{"compound": "In4 Pd1 Zr3", "space_group": "P4/mmm, no. 123", "method": "r2SCAN", "mean interband ε2 from 800 to 2500 nm": 32}
{"compound": "Ca7 Li5 Sn11", "space_group": "Cmcm, no. 63", "method": "r2SCAN", "mean interband ε2 from 800 to 2500 nm": 12}
{"compound": "Ag2 Mg1 Pd5", "space_group": "I4/mmm, no. 139", "method": "r2SCAN", "mean interband ε2 from 800 to 2500 nm": 43}
{"compound": "B1 In1 Pt1 Rh2", "space_group": "P4/mmm, no. 123", "method": "r2SCAN", "mean interband ε2 from 800 to 2500 nm": 32}
{"compound": "As4 Ca3 Pd2", "space_group": "C2/m, no. 12", "method": "r2SCAN", "mean interband ε2 from 800 to 2500 nm": 5.3}
{"compound": "La1 Mg2 Y1", "space_group": "Fm3̄m, no. 225", "method": "r2SCAN", "mean interband ε2 from 800 to 2500 nm": 27}
{"compound": "Mg2ZrZn", "space_group": "P4mm", "method": "r2SCAN", "mean interband ε2 from 800 to 2500 nm": 35}
{"compound": "Ag1 Au6 Ca2", "space_group": "P3̄m1, no. 164", "method": "r2SCAN", "mean interband ε2 from 800 to 2500 nm": 39}